{"compound": "tetragonal rubidium potassium manganese fluoride (RbK2Mn2F7)", "space_group": "No. 139", "method": "r2SCAN+U", "ΔHf [eV atom⁻¹]": -3.02}
{"compound": "CoBe12", "space_group": "I4/mmm", "method": "PBE", "minimum plasma energy ħω_p over all directions [eV]": 3.51, "ωp (maximum over directions) [eV]": 4.06, "rms Fermi velocity [10⁵ m/s]": 5.13, "resistivity × mean free path (ρλ) [10⁻¹⁶ Ω m²]": 19.7, "minimum ρλ over the transport axes [10⁻¹⁶ Ω m²]": 18.3, "(ρλ)_max (worst axis) [10⁻¹⁶ Ω m²]": 20.4}
{"compound": "ZnCr2O2Cl4", "space_group": "P21/c", "method": "r2SCAN+rVV10", "remark": "the magnetic order is undecided", "maximum on-site magnetic moment [μ_B]": 2.41, "magnetisation μ0M [T]": 0.42, "ferromagnetic stabilization energy relative to the lowest competing magnetic order [meV per magnetic atom]": 0.0}
{"compound": "hexagonal titanium silicon carbide (Ti3SiC2)", "space_group": "No. 194", "measured": "density 4.52 g/cm³ (theoretical (X-ray) density)", "method": "r2SCAN", "volumetric mass density [g/cc]": 4.51, "E_hull (compound itself excluded from the hull) [meV/atom]": -9, "cohesion energy [eV atom⁻¹]": 6.59, "N(EF) [per eV per atom]": 0.36}
{"compound": "rhombohedral Al3BP4", "space_group": "No. 160", "method": "LDA", "conduction-band effective mass [mₑ]": 0.35}
{"compound": "olivine NaMnPO4", "space_group": "Pnma", "system": "element: Na", "method": "HSE06", "mean binding energy of sodium in the compound [eV atom⁻¹]": 3.25, "average voltage for complete sodium deintercalation [V]": 3.25, "relative volume increase over the lattice with all sodium extracted [%]": 17.5, "calculated Eg (Na fully extracted) [eV]": 3.18, "theoretical gravimetric energy density (Na-ion cathode) [Wh/kg]": 504}
{"compound": "Cd3ZnTe2Se2", "space_group": "P21", "method": "HSE06", "calculated direct band gap [eV]": 1.65}
{"compound": "rhombohedral sodium osmium niobium oxide (Na2OsNbO6)", "space_group": "No. 148", "method": "r2SCAN", "volumetric mass density [g/cc]": 6.14, "E_hull (compound itself excluded from the hull) [meV/atom]": -1, "cohesion energy [eV atom⁻¹]": 5.47}